DFT results

[r2SCAN] Nb₄N₃ in Fmmm, No. 69: volume of the conventional unit cell = 332.9 Å³, number of formula units Z = 4
[r²SCAN+SOC] Cs₂AcLaSe₄ in P2/m, No. 10: volume of the conventional unit cell (Z = 1) = 301.9 Å³
[PBE] Mg₂Sn₂SiGeO₁₀ in Cm, No. 8: volume of the unit cell (32 atoms) = 380.9 Å³
[HSE06] Hf₂PdSb₃ in P-4m2, No. 115: unit cell volume (6 atoms) = 130.8 Å³
[PBEsol] hexagonal WSi₂ in P6₂22, No. 180: unit cell volume = 120.2 Å³, number of formula units Z = 3, volume per atom = 13.36 Å³
[r2SCAN] CsLuS₂ in R-3m, No. 166: unit-cell volume (hexagonal axes, Z = 3) = 335.0 Å³
[r2SCAN] Ca₃WN₃ in Cmcm, No. 63: volume of the conventional unit cell (28 atoms) = 462.3 Å³
[r²SCAN+rVV10] LiSnBr₃ in R3c, No. 161: volume of the unit cell (hexagonal axes, 30 atoms) = 862.2 Å³, volume per atom = 28.74 Å³
[PET-OMat-S (machine-learned potential)] delafossite CuAlO₂ in R-3m, No. 166: cell volume V (hexagonal axes, Z = 3) = 122.4 Å³, volume per atom = 10.20 Å³
[HSE06] pavonite (AgBi₃S₅): unit cell volume (Z = 4) = 905.8 Å³
[PET-MAD-S 1.6 (machine-learned potential)] 4H-Ge: unit cell volume (8 atoms) = 184.2 Å³
[r2SCAN] Al2Si2O7 in C2/m: cell volume V (22 atoms) = 215.2 Å³, volume per atom = 9.780 Å³
[r2SCAN] NaCa2Pt2 in Immm: volume of the conventional unit cell = 227.7 Å³, number of atoms in the cell = 10
[r²SCAN+rVV10] Ir₇Ag in Fm-3m, No. 225: unit cell volume (32 atoms) = 459.4 Å³
[r2SCAN] TiCoZnAl in F-43m: unit cell volume (16 atoms) = 212.3 Å³, volume per atom = 13.27 Å³
[PBEsol] Al₃PSb₂ in Imm2, No. 44: conventional cell volume (12 atoms) = 312.1 Å³